Computed values

With r2SCAN, we obtain for hexagonal AgFNO3Rb (space group No. 187) a net magnetic moment of 0.00 μB/atom.
Calculations on tetragonal AuCuLaSn2 (space group No. 129) with r2SCAN yield a plasma frequency of 3.99 eV, a rms Fermi velocity of 5.88 ×10⁵ m/s, a resistivity times mean free path of 19.6 ×10⁻¹⁶ Ω m², a lowest plasma frequency of 3.72 eV, a highest plasma frequency of 4.12 eV and a resistivity times mean free path along best axis of 18.0 ×10⁻¹⁶ Ω m².